crystal	symmetry	theory	remark	result
LaCr2P2	I4/mmm	DFT (r2SCAN)	metallic, and in good metals electrons carry most of the heat	B/G 1.72; longitudinal wave speed c_L 5.16 km/s; sound velocity v_T (shear mode) 2.95 km/s; Debye velocity 3.28 km/s; θ_D 372 K; minimal lattice thermal conductivity (k_min) 0.89 W m-1 K-1
Ir4NiCa2Ge3	P-4m2, tetragonal	DFT (r2SCAN)	-	electric field gradient V_zz at Ca -0.80 ×10²¹ V/m²; η of the EFG at Ca 0.74; Ca quadrupolar coupling magnitude 0.791 MHz; highest pure quadrupole resonance frequency of calcium 0.160 MHz; electric field gradient V_zz at Ni 1.27 ×10²¹ V/m²; η of the EFG at Ni 0.00
AlPt6Co	P4/mmm, tetragonal	DFT (r2SCAN)	-	N(E_F) including spin-orbit coupling 0.78 per eV per atom; E_coh with spin-orbit coupling 5.28 eV/atom
Sc2VO5	Pna21	r2SCAN+U	-	effective electron mass in the c direction 1.1 m0; m_e*[100] 28 m0